Compound, Space group, Theory, Remark, Result
tetragonal YSi2TaO8, I-4, PET-OMAD-S (machine-learned potential), -, cell volume V 237.2 Å³; number of atoms in the cell 24
Hg6Tl, P4/mmm, DFT (r2SCAN), -, unit cell volume 200.4 Å³; number of atoms in the cell 7; volume per atom 28.63 Å³
Ti2TaV3C4, P-3m1, DFT (r2SCAN), -, volume of the unit cell 116.3 Å³; number of atoms in the cell 10
monoclinic CoMo2Si2, C2/m, DFT (PBEsol), -, unit-cell volume 260.7 Å³; number of atoms in the cell 20
orthorhombic InB3N2P2, Pmm2, r²SCAN+rVV10, -, volume of the conventional unit cell (8 atoms) 112.9 Å³; volume per atom 14.12 Å³
LiMgIn2S4, Imma, DFT (r2SCAN), -, unit cell volume (Z = 4) 623.4 Å³
monoclinic Cs2TaVCl12, P2/m, vdW-DF-C09, doubtful: it relaxed to a cell whose proportions differ from the given one's by over 8%, cell volume 439.6 Å³; number of atoms in the cell 16; volume per atom 27.47 Å³
In4GaTe5, Immm, MACE-MPA-0 (machine-learned potential), -, volume of the conventional unit cell 601.6 Å³; number of formula units Z 2
tetragonal BaRhIrGa2, I-4m2, DFT (PBEsol), -, conventional cell volume (10 atoms) 198.0 Å³
orthorhombic LaYNiCu, Amm2, DFT-LDA, -, volume of the conventional unit cell 165.3 Å³; number of formula units Z 2
TiTaNb, Fmm2, DFT (r2SCAN), -, unit cell volume 213.4 Å³; number of formula units Z 4
rhombohedral Pd3Au3In, R-3m, DFT (r2SCAN), -, "conventional cell volume (hexagonal axes, 21 atoms) 381.8 Å³"